Simulation summary

MoNa₃O₄Cl [P4/nmm] | revPBE+D3 (remark: D3 may have made this false) | volume of the unit cell: 299.5 Å³ | number of atoms in the cell: 18 | volume per atom: 16.64 Å³
αII-VO₅P | r2SCAN+rVV10 | volume of the unit cell (Z = 2): 157.6 Å³ | volume per atom: 11.26 Å³
CdLa₂BaO₅ [I4/mcm] | r2SCAN | volume of the unit cell: 590.8 Å³ | number of formula units Z: 4
ordered Zn₀.₅Hg₀.₅Te₀.₂₅Se₀.₇₅ [Cm] | HISS | volume of the unit cell (16 atoms): 434.0 Å³
MoTaTeF₁₅ [P3̄] | r2SCAN+rVV10 | volume of the unit cell: 520.6 Å³ | number of atoms in the cell: 36
AlGaN₂ [Cm] | PET-MAD-S 1.6 (machine-learned potential) | volume of the unit cell: 174.4 Å³ | number of formula units Z: 4
Ir₂Ra [Fd3̄m] | PBE | volume of the unit cell: 517.2 Å³ | number of formula units Z: 8 | volume per atom: 21.55 Å³
WTiSe2Te2 [P3m1] | optB88-vdW | volume of the unit cell (6 atoms): 150.2 Å³
AgInSTe [Cc] | vdW-DF-C09 | volume of the unit cell (16 atoms): 457.3 Å³
B1 PbS | MACE-MPA-0 (machine-learned potential) | volume of the unit cell (Z = 4): 218.1 Å³
Sn₆IrCu₂Rh₃Ba₃ [F222] | PET-MAD-S 1.6 (machine-learned potential) | volume of the unit cell: 1455 Å³ | number of atoms in the cell: 60
PbGa₂₆GeAs₂₆ [R3m] | r2SCANh | volume of the unit cell (hexagonal axes, 162 atoms): 3710 Å³